Sn₂FeGe (Cmce) by r2SCAN => total spin moment 2.23 μB per formula unit
SmLa₂Ca₈O₉ (Cmmm) by r2SCAN0 (remark: 4f moments left out) => total magnetic moment 1.85 μB per formula unit
RaAu (Pnma) by r2SCAN => total magnetic moment per formula unit 0.00 μB
vanadium disulfide (Fmm2) by LDA => magnetic moment 0.00 μB/formula unit
SnPt₁₅Mn₄ (P4/mmm) by r2SCAN => net moment 18.84 μB per formula unit
Nb₂Zr₄C₅As (P6₃/mmc) by r2SCAN => magnetic moment per formula unit 0.00 μB
AlCd₂CuSe₄ (I4̄2m) by r2SCAN+rVV10 => net magnetic moment 0.00 μB per formula unit
Sn₃IrFe₄Ta₂Ti (I4̄m2) by r2SCAN => net magnetic moment 0.00 μB per formula unit
NiMoSi (F4̄3m) by PBEsol (remark: another spin order may be lower) => magnetic moment per formula unit 1.35 μB
GaZr (I4₁/amd) by revTPSS => net magnetic moment 0.00 μB per formula unit
cobalt metastannate (R3̄) by PBE => magnetic moment 0.00 μB per formula unit
Zn₃K₂S₄ (Ibam) by r2SCAN+rVV10 => magnetic moment per formula unit 0.00 μB
IrRuMoNb (F4̄3m) by r2SCAN (remark: another spin order may be lower) => total magnetic moment per formula unit 1.47 μB
vanadium antimonate (I4₁md) by r2SCAN+U => total spin moment 2.00 μB/formula unit
Li₂GeTe₃ (Cc) by r2SCAN => total magnetic moment 0.00 μB/formula unit
MnHgBa₃O₆ (R3̄c) by r2SCAN => magnetic moment 0.00 μB per formula unit
Zr₂Hf (P6/mmm) by r2SCAN => magnetic moment per formula unit 0.00 μB
MgNiGe2O6 (R3) by r2SCAN+U => net magnetic moment 0.00 μB per formula unit
baddeleyite-type titanium dioxide (P2₁/c) by PBE => magnetic moment per formula unit 0.00 μB
CrBaSeO₆ (C2) by r2SCAN => net magnetic moment per formula unit 0.00 μB
YLiTe₂ (P2/m) by r2SCAN => net magnetic moment 0.00 μB per formula unit
Ga₂Ir₂CoFeTi₂ (P4̄m2) by r2SCAN => total spin moment per formula unit 0.00 μB
C12H12Br2Cl2CuN2 (P-1) by r2SCAN+rVV10 => total spin moment 1.00 μB/formula unit
Al₂Rh₃Fe (P4/mmm) by optPBE-vdW => net magnetic moment 4.05 μB/formula unit